DFT results

Q: What does HSE06 give for La3NOS2 [C2/m, monoclinic] (shear strain of +1.5% between the [100] and [010] directions)?
A: The calculated direct band gap is 2.928 eV.

Task: estimate the HSE06+D3 result for 2H-WSe2 (shear strain of +4.5% between the [1-100] and [11-20] directions).
Answer: calculated direct band gap 2.029 eV, strain energy 11.04 meV atom⁻¹ and tangential stress 3.874 GPa
In experiments on unstrained WSe2 (2H, P63/mmc), the smallest direct gap is 1.71 eV (77 K, A exciton transition energy, exciton binding not added).

Q: What does B1WC give for K2NiF4-type Ca2GeO4 (biaxially strained by -1.5% in the (001) plane)?
A: The calculated direct band gap is 5.519 eV.

Q: What does TASK give for lithium niobate-type ZnGeO3 (biaxially strained by -1.6% in the (11-20) plane)?
A: The calculated direct band gap is 3.298 eV.

Q: What does GW (G0W0 from r²SCAN) give for Cs2NiTeO6 [P-3m1, trigonal] (pressurized to 8 GPa)?
A: The calculated direct band gap is 4.121 eV.

Task: estimate the MS-PBEl result for InNbO4 [P2/c].
Answer: calculated direct band gap 3.678 eV

Task: estimate the HSE06 result for Ge4SeTe3 [Pmc21] (-1.5% biaxial strain in the (001) plane).
Answer: calculated direct band gap 0.755 eV

Q: What does DD-RSH-CAM+SOC give for Ba2Cu3AgO4 [C2/m, monoclinic] (+1% uniaxial strain parallel to [010])?
A: The calculated direct band gap is 3.610 eV.